Co$_{2}$Cr$_{3}$N [P4$_{1}$32, no. 213]
functional: DFT-r2SCAN
energy above hull: 152 meV/atom
cohesive energy: 4.25 eV/atom
states at Fermi level: 0.46 per eV per atom
unenhanced Sommerfeld coefficient: 6.54 mJ/(mol K²)
density: 7.34 g/cm³

NiZr$_{5}$Sb$_{3}$ [P6$_{3}$/mcm, no. 193]
functional: DFT-r2SCAN
energy above hull: 0.0 meV/atom
cohesive energy: 5.32 eV/atom
states at Fermi level: 0.68 per eV per atom
unenhanced Sommerfeld coefficient: 14.49 mJ/(mol K²)
density: 7.86 g/cm³
formation energy with spin-orbit coupling: -0.796 eV/atom

Cr2Co9Ni [P4/mmm]
functional: DFT-r2SCAN
energy above hull: 122 meV/atom
cohesive energy: 4.40 eV/atom
states at Fermi level: 0.84 per eV per atom
unenhanced Sommerfeld coefficient: 23.8 mJ/(mol K²)
density: 8.73 g/cm³

Cr2AlC MAX phase [P63/mmc]
functional: DFT-r2SCAN
energy above hull: 0.0 meV/atom
cohesive energy: 4.68 eV/atom
states at Fermi level: 0.43 per eV per atom
unenhanced Sommerfeld coefficient: 4.12 mJ/(mol K²)
density: 5.27 g/cm³
experiment: Sommerfeld coefficient 16.2 mJ/(mol K²) (MAX phase, low-temperature heat capacity), density 5.24 g/cm³ (theoretical density from lattice parameters)